Simulation summary

When GaSe [No. 5] is calculated with vdW-DF-cx, the net moment is 0.0 μB per atom. When Pd3In7 [No. 229] is calculated with r²SCAN, the nearest neighbours (Pd–In) is 2.78 Å. We ran r2SCAN+rVV10 on a tetragonal Sn(100)/zinc-blende ZnTe(110) junction and found that its shortest distance across is 2.75 Å and its interface dipole is -0.475 eV. We ran r²SCAN on Nb_Sc (4-fold site) in Sc2CrC2 [No. 12] (1/12 substitution) and found that its substitution energy is 0.0 eV. We ran r²SCAN on Ba5Pu3O12 [P-62m] and found that its nearest neighbours (Pu–O) is 2.06 Å and its nearest neighbours (Ba–O) is 2.66 Å. We ran r2SCAN+U on Sr2Ni(SeO3)2Cl2 [No. 14] and found that its shear modulus is 28.6 GPa, its Young's modulus is 73.9 GPa, its Poisson ratio is 0.29, its density is 4.40 g/cm³, its hydrostatic bulk modulus is 58.5 GPa and its universal anisotropy index is 0.74. When the (201) surface plane of Sc5Zr2Ta3Os10 [No. 12] is calculated with r²SCAN, the work function is 4.4 eV. When Ba3Rh(CN)3 [No. 176] is calculated with r²SCAN, the elastic constant (C11) is 90.5 GPa, the elastic constant (C12) is 49.8 GPa, the elastic constant (C13) is 20.4 GPa, the elastic constant (C33) is 110 GPa and the elastic constant (C44) is 15.4 GPa. When CaCu3Fe2Sb2O12 [No. 201] is calculated with HSE, the sizes of the largest moments within atomic spheres (Fe) is 4.07 μB and the sizes of the largest moments within atomic spheres (Cu) is 0.73 μB. We ran r2SCAN+U on SrYCr2O8 [No. 22] and found that its bulk modulus is 107 GPa. When Li2FeF6 [No. 136] is calculated with HSE, the calculated band gap is 2.4 eV. We ran r²SCAN on Zr2RuRh [No. 123] and found that its nearest neighbours (Zr–Rh) is 2.83 Å and its nearest neighbours (Zr–Ru) is 2.83 Å. When AlV4S8 [No. 216] is calculated with r2SCAN + SOC, the orbital moments (spins along a, V) is -0.012 μB. We ran r²SCAN on YCr(BO3)2 [R-3] and found that its bulk modulus is 177 GPa. When Hg2Ge2PAs3 [No. 1] (C2 site ordering, fraction of unlike pairs = 50%) is calculated with mBEEF, the calculated band gap is 0.0 eV. When Ag4P2S7 [No. 15] is calculated with r²SCAN, the net moment is 0.0 μB per atom.